First-principles data

formula, symmetry, theory, result
InPt₂Sb, "P6̄m2, #187", r2SCAN, shear modulus 46.1 GPa; elastic modulus 125 GPa; Poisson's ratio ν 0.35; calculated density 12.8 g/cm3; bulk modulus under hydrostatic loading 140 GPa; elastic anisotropy (universal index) 1.5
Be₂Cd₃O₅, "Cmc2₁, #36", r2SCAN, net magnetic moment μ 0.0 Bohr magnetons per atom